{"compound": "PdSiAs", "space_group": "#216", "method": "GGA-PBEsol", "unit cell volume [Å³]": 209.3, "number of atoms in the cell": 12}
{"compound": "Al7P2As3Bi2", "space_group": "R3m", "method": "HSE", "unit cell volume (hexagonal axes, Z = 3) [Å³]": 1029, "volume per atom [Å³]": 24.49}
{"compound": "LaAg4Sn2", "space_group": "#136", "method": "r²SCAN", "unit cell volume (Z = 2) [Å³]": 313.3}
{"compound": "Sn12V5S22", "space_group": "#2", "method": "r2SCAN+rVV10", "unit cell volume (Z = 1) [Å³]": 837.3}
{"compound": "aluminium diboride (AlB2)", "space_group": "#191", "method": "r²SCAN", "cell volume [Å³]": 25.35, "number of atoms in the cell": 3}
{"compound": "KCuTe", "space_group": "#139", "method": "GGA-PBE", "volume of the unit cell [Å³]": 1018, "number of atoms in the cell": 24, "volume per atom [Å³]": 42.42}
{"compound": "SrCu3As2", "space_group": "C2/m", "method": "r²SCAN", "unit cell volume [Å³]": 429.1, "number of formula units Z": 4}
{"compound": "Rb3Cd4", "space_group": "Cmcm", "method": "r2SCAN+rVV10", "conventional cell volume [Å³]": 1081, "number of formula units Z": 4}
{"compound": "TaAsCl", "space_group": "#160", "method": "PBE+D3(BJ)", "unit cell volume (hexagonal axes, Z = 3) [Å³]": 173.7}
{"compound": "LaCoSb2", "space_group": "#129", "method": "r²SCAN", "unit cell volume [Å³]": 198.3, "number of formula units Z": 2, "volume per atom [Å³]": 24.79}
{"compound": "Sc2Zn15Ga2", "space_group": "#166", "method": "r²SCAN", "volume of the conventional unit cell (hexagonal axes, 57 atoms) [Å³]": 863.0}
{"compound": "In3AlGa2P3As3", "space_group": "P31m", "method": "PBE+D3(BJ)", "cell volume V [Å³]": 292.3, "number of atoms in the cell": 12, "volume per atom [Å³]": 24.36}
{"compound": "Ni3Cu5", "space_group": "#65", "method": "HSE", "unit-cell volume [Å³]": 181.1, "number of formula units Z": 2, "volume per atom [Å³]": 11.32}
{"compound": "Nb5Re", "space_group": "#123", "method": "MACE-MPA-0 (machine-learned potential)", "volume of the unit cell (6 atoms) [Å³]": 105.4}
{"compound": "NdCuO3", "space_group": "#221", "method": "SevenNet-0 (machine-learned potential)", "unit cell volume (5 atoms) [Å³]": 56.36}
{"compound": "h-triiron tetraoxide", "space_group": "#63", "method": "r2SCAN+U", "volume of the conventional unit cell [Å³]": 276.4, "number of atoms in the cell": 28}
{"compound": "PbBi2Po4", "space_group": "#166", "method": "r2SCAN+rVV10", "volume of the conventional unit cell (hexagonal axes) [Å³]": 768.7, "number of atoms in the cell": 21}
{"compound": "Sr2YBiO6", "space_group": "Pn-3", "method": "r²SCAN", "cell volume V (40 atoms) [Å³]": 600.8}
{"compound": "Ca2Cu2Ge2C", "space_group": "#12", "method": "PET-OMat-S (machine-learned potential)", "cell volume (14 atoms) [Å³]": 250.6}
{"compound": "Hf3Ge3N8", "space_group": "#146", "method": "r2SCAN+rVV10", "unit cell volume (hexagonal axes, Z = 3) [Å³]": 553.3}
{"compound": "NaPbGdCl6", "space_group": "#2", "method": "r²SCAN", "cell volume [Å³]": 489.6, "number of atoms in the cell": 18, "volume per atom [Å³]": 27.20}
{"compound": "uranium disilicide (USi2)", "space_group": "#141", "method": "SCAN", "volume of the conventional unit cell [Å³]": 211.8, "number of formula units Z": 4}
{"compound": "Rb2MgHF3", "space_group": "#71", "method": "r²SCAN", "unit cell volume [Å³]": 227.8, "number of atoms in the cell": 14}
{"compound": "In3GaAs2Sb2", "space_group": "#8", "method": "GGA-PBE", "cell volume [Å³]": 498.8, "number of formula units Z": 2}